compound & symmetry & case & theory & remark & result \\
\hline
SnCuBiS4 & Imma & free holes & HSE06 with spin–orbit coupling & - & highest power factor normalised by the relaxation time at 300 K 18 ×10¹⁰ W/(m K² s); highest power factor normalised by the relaxation time at 600 K 35 ×10¹⁰ W/(m K² s); highest power factor normalised by the relaxation time at 900 K 47 ×10¹⁰ W/(m K² s) \\
BaO (100) (Fm-3m)/HfSe3 (001) (P21/m) heterostructure & - & - & r2SCAN+rVV10 with HSE06 band edges & - & VBM of BaO relative to HfSe3 0.155 eV; CBM of BaO relative to HfSe3 2.56 eV \\
Ti5Si3 (0001) (P63/mcm)/ZnSb (001) (Pbca) & - & - & r2SCAN+rVV10 & this method failed a lab check: work of separation & work of separation per unit area 2.34 J/m2 \\
TaFeO4 & Pbcn & temp. 300 K & r2SCAN+U & - & lattice thermal conductivity κL of an individual 100 nm crystallite along the a axis 4.0 W/mK; lattice thermal conductivity κL of an individual 100 nm crystallite along the b axis 4.5 W/mK; phonon thermal conductivity in the c direction inside one 100 nm grain 4.8 W/mK \\